{"formula": "C12H22CdCl2N4S2", "sg": "P-1", "xc": "r2SCAN+rVV10", "C 2p orbital occupancy per atom": 2.8, "occupied C 2p band center relative to the valence band maximum [eV]": -4.70, "S 3p orbital occupancy per atom": 4.4, "occupied S 3p band center relative to the valence band maximum [eV]": -1.88, "Cl 3p orbital occupancy per atom": 5.7, "occupied Cl 3p band center relative to the valence band maximum [eV]": -1.50}
{"formula": "Au2MgSrZn2", "sg": "P-3m1", "xc": "r2SCAN meta-GGA", "Au 5d orbital occupancy per atom": 9.8, "occupied Au 5d band center relative to the Fermi level [eV]": -4.91, "Zn 3d orbital occupancy per atom": 10, "occupied Zn 3d band center relative to the Fermi level [eV]": -7.54}
{"formula": "Ba4Br4Si", "sg": "C2/m", "xc": "r2SCAN+rVV10", "Ba 5p orbital occupancy per atom": 5.9, "occupied Ba 5p band center relative to the valence band maximum [eV]": -14.09, "Si 3p orbital occupancy per atom": 4.5, "occupied Si 3p band center relative to the valence band maximum [eV]": -0.37, "Br 4p orbital occupancy per atom": 5.8, "occupied Br 4p band center relative to the valence band maximum [eV]": -4.86}
{"formula": "Mg6Ni2Sn", "sg": "Immm", "xc": "r2SCAN meta-GGA", "Ni 3d orbital occupancy per atom": 9.2, "occupied Ni 3d band center relative to the Fermi level [eV]": -1.67, "Sn 5s orbital occupancy per atom": 1.8, "occupied Sn 5s band center relative to the Fermi level [eV]": -7.85, "Sn 5p orbital occupancy per atom": 4.2, "occupied Sn 5p band center relative to the Fermi level [eV]": -3.01}